Compound & Space group & Method & Result & experiment \\
\hline
trigonal YF$_{3}$ & P-3c1 & DFT-r2SCAN & ρ 5.28 g/cm³; cohesive energy 6.15 eV atom⁻¹ & YF3 (Pnma): density 5.07 g/cm³, cohesive energy 6.14 eV per atom (heats of formation) \\
tetragonal Cr$_{2}$Pd$_{4}$Ge & I4/mmm & DFT-PBE & ρ 9.13 g/cm³; ΔE vs. competing phases 80 meV/atom; cohesive energy 4.02 eV atom⁻¹; DOS(E$_{F}$) 0.40 per eV per atom & - \\
trigonal Si$_{4}$BiAs$_{5}$ & P-3m1 & DFT-r2SCAN & ρ 4.49 g/cm³; ΔE vs. competing phases 59 meV/atom; cohesive energy 3.58 eV atom⁻¹ & - \\
tetragonal RbCu$_{4}$Se$_{3}$ & P4/mmm & DFT-r2SCAN & ρ 5.94 g/cm³; ΔE vs. competing phases 12 meV/atom; cohesive energy 3.44 eV atom⁻¹; DOS(E$_{F}$) 0.39 per eV per atom & - \\
trigonal Sn$_{2}$As$_{2}$Te$_{5}$ & P-3m1 & r2SCAN+rVV10 & ρ 6.42 g/cm³; cohesive energy 2.94 eV atom⁻¹ & - \\
cubic Zr$_{3}$TiNi$_{4}$Sn$_{4}$ & P-43m & DFT-PBEsol & ρ 7.829 g/cm³; average nearest-neighbor distance ⟨d$_{NN}$⟩ 2.595 Å; unit-cell edge length a 6.025 Å; mean bond length at the Ti site for 4-fold coordination 2.566 Å; mean bond length at the Zr site for 4-fold coordination 2.623 Å & - \\
orthorhombic RbAuS & Cmcm & r2SCAN+rVV10 & ρ 6.04 g/cm³; ΔE vs. competing phases -29 meV/atom; cohesive energy 3.43 eV atom⁻¹ & - \\
hexagonal RbAgP & P6$_{3}$/mmc & r2SCAN+rVV10 & ρ 4.56 g/cm³; ΔE vs. competing phases 226 meV/atom; cohesive energy 2.68 eV atom⁻¹; DOS(E$_{F}$) 0.59 per eV per atom & - \\
tetragonal CaOsSi & P4/nmm & DFT-r2SCAN & ρ 7.07 g/cm³; ΔE vs. competing phases -31 meV/atom; cohesive energy 5.50 eV atom⁻¹; DOS(E$_{F}$) 0.38 per eV per atom & - \\
anti-Ruddlesden-Popper Ba4Sb2O & I4/mmm & DFT-r2SCAN & ρ 5.26 g/cm³; ΔE vs. competing phases -70 meV/atom; cohesive energy 4.08 eV atom⁻¹ & - \\
Ca5Ga3 & I4/mcm & DFT-PBE & ρ 2.88 g/cm³; ΔE vs. competing phases 1 meV/atom; cohesive energy 2.56 eV atom⁻¹; DOS(E$_{F}$) 0.70 per eV per atom & - \\
hexagonal BaAgGe & P-6m2 & DFT-r2SCAN & ρ 6.08 g/cm³; ΔE vs. competing phases 67 meV/atom; cohesive energy 3.37 eV atom⁻¹; DOS(E$_{F}$) 0.85 per eV per atom & - \\